{"compound": "CdMgSeTe", "space_group": "Pmn21", "system": "on the lattice of HgMgSeTe", "method": "LC-ωPBE", "calculated band gap [eV]": 6.6}
{"compound": "Rh4CuAl5", "space_group": "P4/mmm", "system": "-1.2% biaxial strain in the (001) plane", "method": "HSEsol", "calculated band gap [eV]": 0.0}
{"compound": "monoclinic Sb₄Se₄TeS", "space_group": "P2/m, No. 10", "system": "-1.5% biaxial strain in the (001) plane, other dimensions held", "method": "rVV10", "calculated band gap [eV]": 0.0}
{"compound": "orthorhombic ScZrPtGa", "space_group": "Amm2, No. 38", "method": "DFT (r2SCAN)", "calculated band gap [eV]": 0.0}